First-principles data

Compound  Space group  Method  Remark  Enthalpy of formation [eV per atom]
Ca$_6$AgIn$_3$  P2$_1$/m  r2SCAN  -  -0.43
Mg4RuIrSi2  P-6m2  r2SCAN  -  -0.49
BaNiPdP$_4$  I$\bar{4}$m2  r2SCAN+rVV10  -  -0.75
NdPt$_3$Be$_2$  Pnma  r2SCAN  -  -0.82
C20H40CoN4O12  P-1  r2SCAN+rVV10  -  -0.47
Fr₂PdI₂Cl₄  I4/mmm, #139  r2SCAN+rVV10  -  -1.34
Li2PaF7  C2/c  r2SCAN  -  -3.69
Ti3Zn2O  P4132  r2SCAN  -  -1.15
SrNiOsO6  P312  r2SCAN+U  -  -1.66
TiZrPbSe6  R3  r2SCAN  doubtful: it includes the strain energy of another functional's geometry  -0.94
Y4InN2S  P-6m2  r2SCAN  -  -1.64
YGaI  P-3m1  r2SCAN+rVV10  -  -1.23